| Compound | Space group | Case | Functional | Result |
|---|---|---|---|---|
| monoclinic Ca₆Se₃O₂ | C2/m, no. 12 | -1% equibiaxial strain in (001) | r2SCAN meta-GGA | longest center-to-vertex distance in the Se coordination polyhedron 2.909 Å; lattice strain Δd/d_0 of the (001) planes 0.570 % |
| orthorhombic Pb₂Sn₂SSe₃ | Pmm2, no. 25 | uniaxial strain ε = -0.75% along [010] | r2SCAN meta-GGA | longest center-to-vertex distance in the Se coordination polyhedron 3.226 Å; average lateral strain 0.049 % |